Computed values

At the SevenNet-l3i5 (machine-learned potential) level, ReGa3 (P42/mnm) shows a cell volume V (16 atoms) of 304.7 Å³.
At the rev-vdW-DF2 level, Mg2Cd3STe4 (R3m) shows a cell volume V (hexagonal axes) of 997.8 Å³, a number of formula units Z of 3 and a volume per atom of 33.26 Å³.
At the r2SCAN+U level, SrNi7Al16O32 (C2) shows a cell volume V (Z = 2) of 1088 Å³.
According to r2SCAN+U, Ba2PuTaO6 (C2/m) has a cell volume V of 315.6 Å³ and a number of atoms in the cell of 20.
According to GFN1-xTB (tight binding), In6P5As (R3) has a cell volume V (hexagonal axes, Z = 3) of 966.6 Å³.
According to r2SCAN, ZnNi3Fe2O8 (R-3m) has a cell volume V (hexagonal axes, 42 atoms) of 419.2 Å³.
At the r2SCAN level, RbK5Si6B18 (Cm) shows a cell volume V (Z = 2) of 783.0 Å³ and a volume per atom of 13.05 Å³.
According to PBEsol, CsCl-type FeSi has a cell volume V of 20.41 Å³ and a number of atoms in the cell of 2.
According to PET-OMAD-S (machine-learned potential), Ta2Nb3N5 (R-3m) has a cell volume V (hexagonal axes) of 314.8 Å³, a number of formula units Z of 3 and a volume per atom of 10.49 Å³.
According to SevenNet-l3i5 (machine-learned potential), Co2Li11 (I-43m) (remark: not the ground state) has a cell volume V (52 atoms) of 856.6 Å³ and a volume per atom of 16.47 Å³.
According to HSE06, CdInPS (P3m1) has a cell volume V of 102.5 Å³ and a number of atoms in the cell of 4.
At the r2SCAN level, B13C3N12 (P-3m1) shows a cell volume V (56 atoms) of 528.6 Å³ and a volume per atom of 9.440 Å³.